Formula	Symmetry	System	Method	Result
CrMo2Co6Zn3	Cmmm	on the lattice of CrMo2Ir6Zn3	DFT-PBEsol	density of states within about 0.4 eV of the Fermi level 1.159 states/eV per atom
Ge5Te4Se	C2/m	-	r2SCAN+rVV10	energy above hull 61 meV/atom; cohesive energy 3.34 eV/atom; density 6.27 g/cm³; formation energy with spin-orbit coupling -0.036 eV/atom
Fe2Pd6Ag	C2/m	-	DFT-r2SCAN	shear modulus 51.9 GPa; Young's modulus 141 GPa; Poisson ratio 0.36; density 10.8 g/cm³; hydrostatic bulk modulus 166 GPa; universal anisotropy index 1.5
Ti2V2Ru	R-3m	-	MACE-MPA-0 (machine-learned potential)	bulk modulus 146 GPa